{"formula": "Sr3Pd2As4", "sg": "C2/m", "xc": "r²SCAN", "reflectance (450 nm) [%]": 39, "reflectance (550 nm) [%]": 42, "reflectance (633 nm) [%]": 40, "reflectance (650 nm) [%]": 40}
{"formula": "La2Ni2Al", "sg": "P4/mbm", "xc": "r²SCAN", "reflectance (450 nm) [%]": 58, "reflectance (550 nm) [%]": 58, "reflectance (633 nm) [%]": 58, "reflectance (650 nm) [%]": 58}
{"formula": "Ca2MgAu2", "sg": "P4/mbm", "xc": "r²SCAN", "reflectance (450 nm) [%]": 68, "reflectance (550 nm) [%]": 76, "reflectance (633 nm) [%]": 76, "reflectance (650 nm) [%]": 75}
{"formula": "TmNiAl4", "sg": "Cmcm", "xc": "r²SCAN", "reflectance (450 nm) [%]": 59, "reflectance (550 nm) [%]": 58, "reflectance (633 nm) [%]": 57, "reflectance (650 nm) [%]": 57}
{"formula": "Ti3Co2Zn3", "sg": "P-62m", "xc": "r²SCAN", "reflectance (450 nm) [%]": 51, "reflectance (550 nm) [%]": 58, "reflectance (633 nm) [%]": 56, "reflectance (650 nm) [%]": 56}
{"formula": "NiRhAs", "sg": "P4/nmm", "xc": "r²SCAN", "reflectance (450 nm) [%]": 54, "reflectance (550 nm) [%]": 50, "reflectance (633 nm) [%]": 54, "reflectance (650 nm) [%]": 54}
{"formula": "ordered TiSe1.5S0.5", "sg": "Pm", "xc": "r²SCAN+rVV10", "reflectance (450 nm) [%]": 28, "reflectance (550 nm) [%]": 36, "reflectance (633 nm) [%]": 50, "reflectance (650 nm) [%]": 51}
{"formula": "Ba2Au4In2Ga", "sg": "I4/mmm", "xc": "r²SCAN", "reflectance (450 nm) [%]": 50, "reflectance (550 nm) [%]": 54, "reflectance (633 nm) [%]": 63, "reflectance (650 nm) [%]": 65}
{"formula": "Ti3SnO", "sg": "Pm-3m", "xc": "r²SCAN", "reflectance (450 nm) [%]": 42, "reflectance (550 nm) [%]": 58, "reflectance (633 nm) [%]": 63, "reflectance (650 nm) [%]": 64}
{"formula": "Y3Ag3Zn2", "sg": "P-62m", "xc": "r²SCAN", "reflectance (450 nm) [%]": 61, "reflectance (550 nm) [%]": 57, "reflectance (633 nm) [%]": 50, "reflectance (650 nm) [%]": 50}
{"formula": "Ti4Pt5Al", "sg": "P4/mmm", "xc": "r²SCAN", "reflectance (450 nm) [%]": 49, "reflectance (550 nm) [%]": 53, "reflectance (633 nm) [%]": 55, "reflectance (650 nm) [%]": 55}
{"formula": "V2Rh9Zn", "sg": "P4/mmm", "xc": "r²SCAN", "reflectance (450 nm) [%]": 74, "reflectance (550 nm) [%]": 77, "reflectance (633 nm) [%]": 76, "reflectance (650 nm) [%]": 75}